Simulation summary

Calculations on NaPd(SO₄)₂ (C2/m) with r2SCAN meta-GGA yield an avg. spin mag. moment per Pd (own + induced) of 1 μB.
With r2SCAN+rVV10, we obtain for CrTe₂ (Cmce) a plasma energy of 3.80 eV, a root mean square (RMS) electron velocity on the Fermi surface of 5.79 ×10⁵ m/s, a figure of merit ρ_0λ of 20.4 ×10⁻¹⁶ Ω m², a minimum plasma energy ħω_p of 2.68 eV, a maximum plasma frequency of 4.48 eV and a product of resistivity and electron mean free path along the most favourable axis of 14.7 ×10⁻¹⁶ Ω m².
With HSE06+D3(BJ), we obtain for YLu₂F₃Br₆ (C2/m) (remark: without LO-TO splitting) a maximum zone-center phonon frequency (no LO-TO splitting) of 523 cm-1.
Calculations on Al₂SeSTe (Cc) with r2SCAN+D3(BJ) yield a theoretical band-gap energy of 3.03 eV.
With HSE06 hybrid DFT, we obtain for Ag₂Ga₂STe₃ (C2) (at 3 GPa) a maximum first-shell Ga–neighbour separation r_max of 2.599 Å and a (V − V_0)/V_0 of -5.426 %.
With r2SCAN meta-GGA, we obtain for Ta₃PtN (Cmcm) an average interband dielectric loss factor ε″ over the 800–2500 nm band of 46.
Calculations on fcc Cu(111) on tetragonal PbF₄(001) with r2SCAN+rVV10 yield a shortest nearest-neighbour distance across the interface of 1.96 Å and an interfacial dipole energy of -3.33 eV.
Calculations on Zr₄IrCu₃ (R3̄m) with r2SCAN meta-GGA yield a mean atoms-in-molecules (AIM) charge on Zr of 1.41 e, a mean atoms-in-molecules (AIM) charge on Ir of -2.40 e and a mean atoms-in-molecules (AIM) charge on Cu of -1.08 e.
Calculations on BaAg₂SnSe₂S₂ (C2) with r2SCAN+rVV10 yield an elastic stiffness C44 of 17.7 GPa, an elastic stiffness C55 of 15.6 GPa, an elastic stiffness C66 of 12.3 GPa, an elastic stiffness C15 of -12.4 GPa, an elastic stiffness C25 of -2.8 GPa and an elastic stiffness C35 of -9.0 GPa.
Calculations on CdHgZn₂S₄ (R3m) with PET-MAD-S 1.6+D3(BJ) (machine-learned potential) (remark: without LO-TO splitting) yield a maximum zone-center phonon frequency (no LO-TO splitting) of 339 cm-1.
Calculations on LaMg4Ni2 (Cmmm) with r2SCAN meta-GGA yield a volume of 20.4 Å³/atom.
Calculations on Rb₂GeVF₆ (Fm3̄m) with r2SCAN+U yield a m*_DOS (electrons) of 2.2 m_e, an electron effective density of states (Nc) at 300 K of 8.3e+19 per cm³, an energy of the next same-spin conduction band above the lowest conduction band of 0.26 eV, a separation between E_c↑ and E_c↓ of 0.25 eV, a m_h* of 28 m_e and a hole DOS mass m_dh of 27 m_e.
Calculations on La6Mg23Bi (Fm-3m) with r2SCAN meta-GGA yield a theoretical band-gap energy of 0.00 eV.
With r2SCAN meta-GGA, we obtain for Mo₄CuGa (I422) (on the lattice of Ta4CuGa) an electron-phonon resistivity at 300 K of 123.4 μΩ-cm.
Calculations on amorphous hafnium magnesium titanium silicon oxide (Mg/(Hf+Mg+Ti+Si) = 0.23, Ti/(Hf+Mg+Ti+Si) = 0.12, Si/(Hf+Mg+Ti+Si) = 0.05) with r2SCAN+rVV10 (remark: a learned potential made the glass) yield a mass density ρ_m of 7.441 g/cm^3, an elastic modulus of 138.743 GPa, an average coordination number of the cations of 5.879, an average bond length d_avg of 2.055 Å and a formation energy per atom of -3.508 eV atom⁻¹.
With HSE06 hybrid DFT, we obtain for NaTaF6 (R-3m) an onset of the high-absorption region (α ≥ 10/μm) of 8.657 eV, a R at 589 nm of 2.718 %, a real refractive index (589 nm) of 1.395, an extinction coefficient at 589 nm of 0.000, a real refractive index (193 nm) of 1.517 and an extinction coefficient at 193 nm of 0.000.